Simulation summary

| Crystal | Space group | System | Method | Remark | Result |
|---|---|---|---|---|---|
| GdCa3Sb3 | Cc | - | HSE | - | computed minimum direct energy gap 1.20 eV; computed energy gap including spin-orbit interaction 0.70 eV |
| ordered In0.25Al0.75N | Cm | electrons as charge carriers | r2SCAN + SOC | - | S at carrier concentration 1e+18 cm⁻³ and T = 300 K -320 μV K⁻¹; S at carrier concentration 1e+19 cm⁻³ and T = 300 K -141 μV K⁻¹; S at carrier concentration 1e+20 cm⁻³ and T = 300 K -38 μV K⁻¹ |
| SnCuLa3S7 | P6_3 | - | r²SCAN | - | average phonon frequency of the La atoms 105 cm⁻¹; average phonon frequency of the Cu atoms 137 cm⁻¹; average phonon frequency of the Sn atoms 149 cm⁻¹; average phonon frequency of the S atoms 230 cm⁻¹ |
| CrCoO4 | Cmcm | temp. 600 K | r2SCAN+U | - | cubic force at classical thermal amplitudes (% of harmonic) 20; four-phonon share of heat-carrying phonon scattering in per cent 12; percentage of κ_lat carried by phonon coherences 10 |
| PtV2N | P6_3/mmc | - | r²SCAN | - | volume 11.6 Å³/atom |
| Sc6SbS5 | C2/m | - | r²SCAN | - | N(EF) 0.48 per eV per atom |
| (100)-oriented Ag3Mg4 surface | I4/mmm | 5.0 Å thick layer | HSE | - | computed bandgap 0.00 eV |
| Sn2Cs3I9 | P-3m1 | - | r2SCAN+rVV10 | - | tin electric field gradient (Vzz) -1.92 ×10²¹ V/m²; asymmetry parameter η of the Sn EFG tensor 0.00 |
| IrTa3 | Pm-3n | - | r²SCAN | - | R at λ = 450 nm 68 %; R at λ = 550 nm 62 %; R at λ = 633 nm 60 %; R at λ = 650 nm 60 % |
| PtIrZr2 | Amm2 | - | r²SCAN | - | elastic stiffness C44 23.1 GPa; elastic stiffness C55 67.8 GPa; elastic stiffness C66 91.9 GPa |
| Cs2NaAu3F12 | R-3 | - | r²SCAN | - | convex hull distance ΔE_hull 0.0 meV/atom; cohesion energy 3.24 eV atom⁻¹; density 5.68 g/cc; E_form (SOC) -1.968 eV atom⁻¹ |
| Ir2W | Cmcm | - | r²SCAN | - | Fermi-level DOS projected onto W 5d orbitals (per eV per W atom) 0.43; Fermi-level DOS projected onto Ir 5d orbitals (per eV per Ir atom) 0.58 |
| Sn2HfCa3N6 | C2/m | - | WC | doubtful: it includes the strain energy of another functional's geometry | alloy formation enthalpy from the R-3m parent compounds CaHfN2 and CaSnN2 58.10 meV/atom |
| double perovskite MoMgSr2O6 | I4/m | Mn dopant on a Mg site | r2SCAN with HSE06 band edges | - | emission linewidth at 300 K for electron capture by the +3 charge state 0.44 eV |
| AlIn3P2As2 | Amm2 | uniaxial strain ∥ [001]: +0.5% | HSE | - | volume 25.6 Å³/atom |
| Y2PrTl3Se6 | C2/m | - | HSE | 4f levels left out | computed minimum direct energy gap 2.18 eV; computed energy gap including spin-orbit interaction 1.69 eV; computed minimum vertical band gap in the presence of SOC 2.02 eV |
| Ba4Sb6O19 | I23 | H interstitial, at the defect's most favorable μ limit | r2SCAN with HSE06 band edges | - | defect formation energy ΔHD,q (q = +1, EF = EV) -2.33 eV |
| RhAgBaCl6 | P312 | - | r2SCAN+rVV10 | - | E_form -1.48 eV atom⁻¹ |
| Ga2Cd2Sr | I4/mmm | - | r²SCAN | - | wavelength of the reflectance dip 660 nm; reflectivity at the bottom of the spectral dip 44 % |
| ZrHo3Li3S8 | R-3m | - | HSE | 4f levels left out | computed minimum direct energy gap 2.49 eV |
| α-SnSe | - | In dopant on a Sn site | r2SCAN+rVV10 with HSE06 band edges | - | ε(+/0) − Ev 0.26 eV; donor ionization energy (+/0) 0.78 eV; acceptor ionization energy (0/-) 0.32 eV; Ec − ε(0/-) 0.72 eV |
| (110)-oriented TlKSe3 surface | Cmc2_1 | 12.0 Å thick layer | GGA-PBEsol | - | computed bandgap 0.64 eV |
| Mn2Ca2C2N | C2/m | - | r2SCAN + SOC | - | orbital moment per Mn atom for M ∥ [0.60 0 1] -0.003 μ_B |
| CuPtLa2 | Amm2 | - | r²SCAN | - | La 5d PDOS per atom integrated over occupied states 2.2; lanthanum 5d band centre (filled states only, Fermi level at zero) -2.16 eV; La 4f PDOS per atom integrated over occupied states 0.2; lanthanum 4f band centre (filled states only, Fermi level at zero) -2.10 eV; Pt 5d PDOS per atom integrated over occupied states 8.9; platinum 5d band centre (filled states only, Fermi level at zero) -3.45 eV |